tetragonal Sc11Ge10 in I4/mmm, no. 139; r2SCAN meta-GGA; electronic density of states at the Fermi level N(EF) 0.51 per eV per atom